DFT results

Hg2CdTe3 in Cc (ion: Ag, by: interstitial, directions: 1) was studied in r2SCAN+rVV10 (on a learned potential's structures, which DFT didn't relax again where its forces were small, with any size correction from that potential's own relaxations), where its migration energy Em of Ag_i along the easiest route equals 0.13 eV.